First-principles data

Q: What does vdW-DF2 give for Li6PO5I in F-43m?
A: The unit cell volume is 623.1 Å³ and the number of atoms in the cell is 52.

Q: What does PBEsol give for Pb5Se4Te in R3m?
A: The conventional cell volume (hexagonal axes) is 947.9 Å³, the number of formula units Z is 3 and the volume per atom is 31.60 Å³.

Task: estimate the PBE+U result for La2VFeO6 in P21/c.
Answer: volume of the conventional unit cell 251.0 Å³ and number of atoms in the cell 20

Task: estimate the LDA result for MgZn2O3 in P3m1.
Answer: unit cell volume (6 atoms) 67.84 Å³

Task: estimate the RPBE result for AgCu5AlSn in R3m.
Answer: unit cell volume (hexagonal axes) 364.4 Å³ and number of formula units Z 3

Q: What does r2SCAN give for BaSrCu2O8 in P1?
A: The volume of the unit cell is 164.9 Å³ and the number of formula units Z is 1.

Q: What does r2SCAN+D3 give for pyrite-type RhSe2 in Pa-3?
A: The volume of the unit cell (Z = 4) is 217.9 Å³.

Q: What does r2SCAN give for Ir2RuSi in Pnma?
A: The conventional cell volume (16 atoms) is 217.3 Å³.